DFT results

Calculations on VW2Si6 (Immm) (-0.8% uniaxial strain along [100]) with DFT (PBEsol) yield a D(E) averaged from about 0.2 eV below to about 0.2 eV above EF of 0.306 states/eV per atom, an energy relative to the unstrained structure of 0.705 meV atom⁻¹ and a longitudinal stress in uniaxial tension (+) or compression (−) of -2.128 GPa.
Calculations on tetragonal Ti₂V₂GeSi (P4mm) with HISS yield a D(E) averaged from about 0.2 eV below to about 0.2 eV above EF of 0.370 states/eV per atom.
With DFT-LDA, we obtain for trigonal VMn₃Sn₂C₂ (P3m1) a D(E) averaged from about 0.2 eV below to about 0.2 eV above EF of 0.702 states/eV per atom, a spin polarization near the Fermi level of -29.28 % and a highest spin moment of any atom of 2.077 Bohr magnetons.
With optB86b-vdW, we obtain for monoclinic RbO₃ (rubidium ozonide) (P2₁) a D(E) averaged from about 0.2 eV below to about 0.2 eV above EF of 0.883 states/eV per atom.
Calculations on cubic CaAlBr₆ (Fm3̄m) with AM05 yield a D(E) averaged from about 0.2 eV below to about 0.2 eV above EF of 0.924 states/eV per atom.
With MVS, we obtain for tetragonal Au₂LiSb (P4/mmm) a D(E) averaged from about 0.2 eV below to about 0.2 eV above EF of 0.360 states/eV per atom and an average Fermi velocity of 8.053 10⁵ m/s.
Calculations on CaAg2Ga3 (P6/mmm) (on the lattice of CaPd2Ga3) with HSE12+SOC (remark: doubtful: the k-mesh, or the interpolation on it, may be too coarse) yield a D(E) averaged from about 0.2 eV below to about 0.2 eV above EF of 0.227 states/eV per atom.
Calculations on tetragonal HfTiZrSn (P4mm) (same cell size and shape as HfTiNbSn) with DFT-LDA yield a D(E) averaged from about 0.2 eV below to about 0.2 eV above EF of 1.262 states/eV per atom and an average Fermi velocity of 2.466 10⁵ m/s.
Calculations on TlGaSTe (P3m1) (+3% biaxial strain in the (0001) plane, other dimensions held) with HSE06+D3(BJ) yield a D(E) averaged from about 0.2 eV below to about 0.2 eV above EF of 0.041 states/eV per atom.
Calculations on Zr3B2 (P4/mbm) with DFT (PBEsol) yield a D(E) averaged from about 0.2 eV below to about 0.2 eV above EF of 1.004 states/eV per atom, a GH of 80.48 GPa, a Young's modulus (Voigt–Reuss–Hill average) of 205.9 GPa, an elastic stiffness constant C11 of 270.0 GPa, an elastic stiffness constant C12 of 94.52 GPa and an elastic stiffness constant C13 of 110.8 GPa.
With r2SCAN+rVV10, we obtain for cubic Li₃Ge (Fm3̄m) a D(E) averaged from about 0.2 eV below to about 0.2 eV above EF of 0.323 states/eV per atom and an average Fermi velocity of 7.783 10⁵ m/s.
Calculations on SrRh2Sn2 (I4/mmm) with HISS yield a D(E) averaged from about 0.2 eV below to about 0.2 eV above EF of 0.248 states/eV per atom.
Calculations on tetragonal CsCd₄Bi₃ (P4/mmm) (+2.4% axial strain in the [110] direction) with hybrid DFT (HSE06) yield a D(E) averaged from about 0.2 eV below to about 0.2 eV above EF of 0.069 states/eV per atom.
Calculations on hexagonal Gd₆CoTe₂ (P6̄2m) (-2% axial strain in the [0001] direction) with DFT (PBEsol) yield a D(E) averaged from about 0.2 eV below to about 0.2 eV above EF of 1.186 states/eV per atom, a spin polarization near the Fermi level of -17.72 %, a highest spin moment of any atom of 6.927 Bohr magnetons, an energy relative to the unstrained structure of 2.698 meV atom⁻¹ and a longitudinal stress in uniaxial tension (+) or compression (−) of -1.734 GPa.
With hybrid DFT (HSE06), we obtain for monoclinic FePt₃Pd₃ (Cm) (same cell size and shape as FeCo₃Pd₃) a D(E) averaged from about 0.2 eV below to about 0.2 eV above EF of 0.503 states/eV per atom, a spin polarization near the Fermi level of -40.65 % and a highest spin moment of any atom of 3.557 Bohr magnetons.
Calculations on orthorhombic TiPd martensite (+3.38% shear, axes [001] and [100]) with hybrid DFT (HSE06) yield a D(E) averaged from about 0.2 eV below to about 0.2 eV above EF of 0.764 states/eV per atom, an average Fermi velocity of 3.920 10⁵ m/s, an energy relative to the unstrained structure of 1.872 meV atom⁻¹ and a τ of 1.240 GPa.
With PBEsol+SOC, we obtain for ErAuAg (I4mm) a D(E) averaged from about 0.2 eV below to about 0.2 eV above EF of 2.327 states/eV per atom, a highest spin moment of any atom of 2.393 Bohr magnetons and a largest absolute orbital contribution to an atom's magnetic moment of 3.333 Bohr magnetons.
Calculations on PtTaF6 (C2/m) (-3.6% biaxial strain in the (100) plane, other dimensions held) with r2SCAN+rVV10 yield a D(E) averaged from about 0.2 eV below to about 0.2 eV above EF of 0.458 states/eV per atom.
Calculations on SnV2S5Te (P3m1) with rMS-RPBEl yield a D(E) averaged from about 0.2 eV below to about 0.2 eV above EF of 0.125 states/eV per atom, a spin polarization near the Fermi level of 72.79 % and a highest spin moment of any atom of 1.236 Bohr magnetons.
Calculations on tetragonal W₂RuPt (P4/mmm) with DFT (PBEsol) (remark: doubtful) yield a D(E) averaged from about 0.2 eV below to about 0.2 eV above EF of 0.475 states/eV per atom.
With r2SCAN+rVV10, we obtain for monoclinic HfSnS₂Se₂ (C2/m) a D(E) averaged from about 0.2 eV below to about 0.2 eV above EF of 0.110 states/eV per atom, a GH of 19.07 GPa, a Young's modulus (Voigt–Reuss–Hill average) of 47.80 GPa and a Hill-averaged Poisson ratio of 0.253.
With r2SCAN+rVV10, we obtain for monoclinic Pt₃SSe₃Te₂ (Cm) a D(E) averaged from about 0.2 eV below to about 0.2 eV above EF of 0.201 states/eV per atom.
With DFT (r2SCAN), we obtain for hexagonal TaVB₄ (P6/mmm) (same cell size and shape as ScVB₄) a D(E) averaged from about 0.2 eV below to about 0.2 eV above EF of 0.478 states/eV per atom.
Calculations on cubic Li₂PtSb (F4̄3m) with DFT (PBEsol) yield a D(E) averaged from about 0.2 eV below to about 0.2 eV above EF of 0.299 states/eV per atom, an average Fermi velocity of 8.335 10⁵ m/s, a GH of 33.32 GPa, a Young's modulus (Voigt–Reuss–Hill average) of 89.02 GPa, an elastic stiffness constant C11 of 106.3 GPa and an elastic stiffness constant C12 of 82.32 GPa.